Computed values

tetragonal MgAg2GeSe4 in I-42m, tetragonal; HSE06; volume of the conventional unit cell (Z = 2): 416.6 Å³
tetragonal Be2B3 in I-4, tetragonal; PBE; unit cell volume (Z = 6): 206.4 Å³
Sc2In2Ga3N7 in R3m; PET-OMat-S (machine-learned potential); conventional cell volume (hexagonal axes, Z = 3): 471.1 Å³; volume per atom: 11.22 Å³
Ba3SrO4 in R-3m; r2SCAN; unit cell volume (hexagonal axes, 24 atoms): 485.3 Å³
ZnAlPS in R3m; PBEsol; conventional cell volume (hexagonal axes): 237.3 Å³; number of formula units Z: 3; volume per atom: 19.77 Å³
orthorhombic Zr6Si in Fmmm, orthorhombic; r2SCAN; unit cell volume: 3667 Å³; number of atoms in the cell: 168
FeGe in C2/m; r2SCAN; unit-cell volume (Z = 8): 226.9 Å³
NaFeS3 in R-3; PBEsol; unit cell volume (hexagonal axes, 30 atoms): 557.2 Å³
orthorhombic PtNi5Si6 in Pmm2, orthorhombic; HSE12s+SOC; conventional cell volume (Z = 1): 141.3 Å³
orthorhombic Al6As4BiSb in C222, orthorhombic; PBEsol; unit-cell volume: 604.7 Å³; number of formula units Z: 2; volume per atom: 25.20 Å³
rhombohedral K4ZnSb2 in R-3m, rhombohedral; r2SCAN+rVV10; volume of the unit cell (hexagonal axes, 21 atoms): 877.6 Å³; volume per atom: 41.79 Å³
rhombohedral Pa3O4N2Cl in R-3m, rhombohedral; PBE; unit cell volume (hexagonal axes): 448.5 Å³; number of atoms in the cell: 30
tetragonal tungsten digermanide (WGe2) in I4/mmm, tetragonal; r2SCAN+D3(BJ); cell volume: 89.12 Å³; number of formula units Z: 2
monoclinic MgCuF4 in P21/c, monoclinic; HISS; conventional cell volume: 133.8 Å³; number of formula units Z: 2
rhombohedral TiVMoC2 in R3m, rhombohedral; r2SCAN; cell volume (hexagonal axes): 166.7 Å³; number of atoms in the cell: 15
trigonal Bi3Te4 in P-3m1, trigonal; optB86b-vdW; unit cell volume (Z = 6): 1457 Å³